Cs2Sr2NpO6 (C2/m)
functional: r²SCAN+U
magnitude of the spin contribution to the neptunium magnetic moment in the presence of SOC: 0.99 μB
total spin moment M_spin with spin–orbit coupling (SOC): 0.94 μB per formula unit

IrAmBa2O6 (Fm-3m, No. 225)
functional: r2SCAN
magnitude of the spin contribution to the americium magnetic moment in the presence of SOC: 4.60 μB
magnitude of the spin contribution to the iridium magnetic moment in the presence of SOC: 0.51 μB
total spin moment M_spin with spin–orbit coupling (SOC): 3.98 μB per formula unit

Sn2CoLa8 (C2/m, No. 12)
functional: r2SCAN
magnitude of the spin contribution to the cobalt magnetic moment in the presence of SOC: 0.43 μB

Rh3Pd2Pt3 (C2/m)
functional: r2SCAN
magnitude of the spin contribution to the palladium magnetic moment in the presence of SOC: 0.12 μB
magnitude of the spin contribution to the platinum magnetic moment in the presence of SOC: 0.11 μB
total spin moment M_spin with spin–orbit coupling (SOC): 1.31 μB per formula unit

Fr2TcF6 (Fm-3m)
functional: r2SCAN
magnitude of the spin contribution to the technetium magnetic moment in the presence of SOC: 1.72 μB
total spin moment M_spin with spin–orbit coupling (SOC): 3.00 μB per formula unit

VFe3Pt12 (P4/mmm)
functional: r2SCAN
magnitude of the spin contribution to the vanadium magnetic moment in the presence of SOC: 1.46 μB
magnitude of the spin contribution to the iron magnetic moment in the presence of SOC: 3.59 μB
total spin moment M_spin with spin–orbit coupling (SOC): 5.97 μB per formula unit

MnBeTlTe3 (Cmcm, No. 63)
functional: r²SCAN+rVV10
magnitude of the spin contribution to the manganese magnetic moment in the presence of SOC: 4.13 μB
total spin moment M_spin with spin–orbit coupling (SOC): 4.08 μB per formula unit

TaNi5Rh2 (Pbam)
functional: r2SCAN
magnitude of the spin contribution to the rhodium magnetic moment in the presence of SOC: 0.33 μB
total spin moment M_spin with spin–orbit coupling (SOC): 3.36 μB per formula unit

Co2VTe6 (C2/m)
functional: r²SCAN+rVV10
magnitude of the spin contribution to the vanadium magnetic moment in the presence of SOC: 1.44 μB

CuSb2F8 (C2/m, No. 12)
functional: r²SCAN+U+rVV10
magnitude of the spin contribution to the copper magnetic moment in the presence of SOC: 0.78 μB

quadruple perovskite Mn7BiO12 (Cm, No. 8)
functional: r2SCAN
magnitude of the spin contribution to the manganese magnetic moment in the presence of SOC: 3.38 μB
total spin moment M_spin with spin–orbit coupling (SOC): 27.98 μB per formula unit

NpFeCdO6 (P42nm, No. 102)
functional: r²SCAN+U
magnitude of the spin contribution to the iron magnetic moment in the presence of SOC: 3.97 μB

NpNaF6 (Fm-3m, No. 225)
functional: r²SCAN+U
magnitude of the spin contribution to the neptunium magnetic moment in the presence of SOC: 1.66 μB
total spin moment M_spin with spin–orbit coupling (SOC): 1.88 μB per formula unit

NpLiRbO3 (Cmcm, No. 63)
functional: r²SCAN+U
magnitude of the spin contribution to the neptunium magnetic moment in the presence of SOC: 2.49 μB

CsBaMn2I8 (P-3)
functional: r²SCAN+U+rVV10
magnitude of the spin contribution to the manganese magnetic moment in the presence of SOC: 4.42 μB
total spin moment M_spin with spin–orbit coupling (SOC): 9.06 μB per formula unit

CoNa4TeO6 (P2/c, No. 13)
functional: r²SCAN+U
magnitude of the spin contribution to the cobalt magnetic moment in the presence of SOC: 2.61 μB
total spin moment M_spin with spin–orbit coupling (SOC): 3.00 μB per formula unit

W2MnCl10 (C2/c, No. 15)
functional: r²SCAN+U+rVV10
magnitude of the spin contribution to the manganese magnetic moment in the presence of SOC: 4.41 μB

Mn2Cu10Sb4S13 (I-42m, No. 121)
functional: r2SCAN
magnitude of the spin contribution to the manganese magnetic moment in the presence of SOC: 4.05 μB

K2NpI6 (R-3)
functional: r²SCAN+rVV10
magnitude of the spin contribution to the neptunium magnetic moment in the presence of SOC: 3.00 μB

Tl2Nb6VCl18 (R-3)
functional: r²SCAN+U
magnitude of the spin contribution to the vanadium magnetic moment in the presence of SOC: 2.55 μB
total spin moment M_spin with spin–orbit coupling (SOC): 3.00 μB per formula unit

MnSbO6P (Pbcn, No. 60)
functional: r²SCAN+U
magnitude of the spin contribution to the manganese magnetic moment in the presence of SOC: 4.28 μB

LaCu2CmO4 (P-3m1, No. 164)
functional: r2SCAN
absolute local spin moment on curium including SOC: 6.26 μB

CsPuF4 (Pnma)
functional: r²SCAN+U
magnitude of the spin contribution to the plutonium magnetic moment in the presence of SOC: 4.22 μB
total spin moment M_spin with spin–orbit coupling (SOC): 4.85 μB per formula unit

Au2CoSc3 (P4/mmm, No. 123)
functional: r2SCAN
magnitude of the spin contribution to the cobalt magnetic moment in the presence of SOC: 1.50 μB

IrAgSr2O6 (P-1, No. 2)
functional: r2SCAN
magnitude of the spin contribution to the silver magnetic moment in the presence of SOC: 0.28 μB
magnitude of the spin contribution to the iridium magnetic moment in the presence of SOC: 0.94 μB

PuNiGa (P-62m)
functional: r2SCAN
magnitude of the spin contribution to the plutonium magnetic moment in the presence of SOC: 4.39 μB

TlSrMoF6 (P-31c)
functional: r²SCAN+U
magnitude of the spin contribution to the molybdenum magnetic moment in the presence of SOC: 1.76 μB
total spin moment M_spin with spin–orbit coupling (SOC): 3.00 μB per formula unit

Pt6Rh5Mn (Immm, No. 71)
functional: r2SCAN
magnitude of the spin contribution to the manganese magnetic moment in the presence of SOC: 3.93 μB

ZnPt3Mn2 (P4/mmm, No. 123)
functional: r2SCAN
magnitude of the spin contribution to the manganese magnetic moment in the presence of SOC: 4.01 μB